Calculated properties

We ran r2SCAN+rVV10 on DyIBr2 in C2/m and found that its principal EFG component Vzz at the I site is -15.0 ×10²¹ V/m², its asymmetry parameter η of the I EFG tensor is 0.08, its magnitude of CQ(I) is 249 MHz, its highest-frequency I NQR line is 74.6 MHz, its principal EFG component Vzz at the Br site is -9.19 ×10²¹ V/m² and its asymmetry parameter η of the Br EFG tensor is 0.24. When Hf8Ni3Ag intermetallic in P4/mmm is calculated with DFT-r2SCAN, the principal EFG component Vzz at the Ag site is -5.71 ×10²¹ V/m² and the asymmetry parameter η of the Ag EFG tensor is 0.00. We ran DFT-r2SCAN on Zr6SiTe2 in P-62m and found that its principal EFG component Vzz at the Si site is -3.27 ×10²¹ V/m², its asymmetry parameter η of the Si EFG tensor is 0.00, its principal EFG component Vzz at the Te site is -1.01 ×10²¹ V/m² and its asymmetry parameter η of the Te EFG tensor is 0.00. We ran r2SCAN+U on CsK2WF6 in P21/c and found that its principal EFG component Vzz at the Cs site is -13.4 ×10²¹ V/m², its asymmetry parameter η of the Cs EFG tensor is 0.43, its magnitude of CQ(Cs) is 1.12 MHz, its highest-frequency Cs NQR line is 0.234 MHz, its principal EFG component Vzz at the K site is -1.86 ×10²¹ V/m² and its asymmetry parameter η of the K EFG tensor is 0.78. When chromium molybdenum oxide (CrMoO3) in R-3 is calculated with r2SCAN+U, the principal EFG component Vzz at the Cr site is 0.34 ×10²¹ V/m², the asymmetry parameter η of the Cr EFG tensor is 0.00, the magnitude of CQ(Cr) is 1.23 MHz, the highest-frequency Cr NQR line is 0.614 MHz, the principal EFG component Vzz at the Mo site is -2.11 ×10²¹ V/m² and the asymmetry parameter η of the Mo EFG tensor is 0.00. When ScZrMnNi3 intermetallic in R3m is calculated with DFT-r2SCAN, the principal EFG component Vzz at the Ni site is -1.38 ×10²¹ V/m², the asymmetry parameter η of the Ni EFG tensor is 0.76, the magnitude of CQ(Ni) is 5.40 MHz and the highest-frequency Ni NQR line is 2.95 MHz. We ran r2SCAN+rVV10 on LaZrSb in P4/nmm and found that its principal EFG component Vzz at the La site is -3.74 ×10²¹ V/m², its asymmetry parameter η of the La EFG tensor is 0.00, its magnitude of CQ(La) is 18.6 MHz, its highest-frequency La NQR line is 3.99 MHz, its principal EFG component Vzz at the Zr site is 2.14 ×10²¹ V/m² and its asymmetry parameter η of the Zr EFG tensor is 0.00. We ran DFT-r2SCAN on Mn3Pd2Pt3 intermetallic in Cmmm and found that its principal EFG component Vzz at the Pd site is 4.75 ×10²¹ V/m², its asymmetry parameter η of the Pd EFG tensor is 0.75, its magnitude of CQ(Pd) is 75.9 MHz and its highest-frequency Pd NQR line is 20.9 MHz. When CsLaSiSe4 in P21 is calculated with r2SCAN+rVV10, the principal EFG component Vzz at the Cs site is 5.67 ×10²¹ V/m², the asymmetry parameter η of the Cs EFG tensor is 0.42, the magnitude of CQ(Cs) is 0.470 MHz, the highest-frequency Cs NQR line is 0.099 MHz, the principal EFG component Vzz at the La site is -6.99 ×10²¹ V/m² and the asymmetry parameter η of the La EFG tensor is 0.51. We ran r2SCAN+rVV10 on TlHg6Se4Br5 in I4/m and found that its principal EFG component Vzz at the Tl site is -2.41 ×10²¹ V/m², its asymmetry parameter η of the Tl EFG tensor is 0.00, its principal EFG component Vzz at the Se site is -7.95 ×10²¹ V/m² and its asymmetry parameter η of the Se EFG tensor is 0.32. We ran DFT-r2SCAN on chromium iron boride (CrFeB3) in Cmcm and found that its principal EFG component Vzz at the Cr site is 2.62 ×10²¹ V/m², its asymmetry parameter η of the Cr EFG tensor is 0.41, its magnitude of CQ(Cr) is 9.51 MHz, its highest-frequency Cr NQR line is 4.89 MHz, its principal EFG component Vzz at the Fe site is -4.94 ×10²¹ V/m² and its asymmetry parameter η of the Fe EFG tensor is 0.01. We ran DFT-r2SCAN on rubidium beryllium chromium sulfide (RbBeCrS3) in Cmcm and found that its principal EFG component Vzz at the Rb site is 5.25 ×10²¹ V/m², its asymmetry parameter η of the Rb EFG tensor is 0.77, its magnitude of CQ(Rb) is 16.9 MHz, its highest-frequency Rb NQR line is 9.27 MHz, its principal EFG component Vzz at the Be site is -0.24 ×10²¹ V/m² and its asymmetry parameter η of the Be EFG tensor is 0.56. We ran DFT-r2SCAN on Mg2GeS4 in Pnma and found that its principal EFG component Vzz at the Ge site is -2.01 ×10²¹ V/m², its asymmetry parameter η of the Ge EFG tensor is 0.44, its magnitude of CQ(Ge) is 9.51 MHz and its highest-frequency Ge NQR line is 1.56 MHz. When potassium iron iridium oxide (K2FeIrO6) in Fm-3m is calculated with r2SCAN+U, the principal EFG component Vzz at the K site is -0.05 ×10²¹ V/m², the asymmetry parameter η of the K EFG tensor is 0.00, the magnitude of CQ(K) is 0.078 MHz, the highest-frequency K NQR line is 0.039 MHz, the principal EFG component Vzz at the Fe site is 0.37 ×10²¹ V/m² and the asymmetry parameter η of the Fe EFG tensor is 0.00. When Zr4TiGa3 intermetallic in Pmm2 is calculated with DFT-r2SCAN, the principal EFG component Vzz at the Ti site is -2.67 ×10²¹ V/m², the asymmetry parameter η of the Ti EFG tensor is 0.63, the magnitude of CQ(Ti) is 15.9 MHz and the highest-frequency Ti NQR line is 3.27 MHz. We ran DFT-r2SCAN on strontium nickel phosphide (SrNi3P3) in Pm-3n and found that its principal EFG component Vzz at the Sr site is 0.00 ×10²¹ V/m², its principal EFG component Vzz at the Ni site is 2.14 ×10²¹ V/m², its asymmetry parameter η of the Ni EFG tensor is 0.00, its magnitude of CQ(Ni) is 8.40 MHz, its highest-frequency Ni NQR line is 4.20 MHz and its principal EFG component Vzz at the P site is 1.60 ×10²¹ V/m².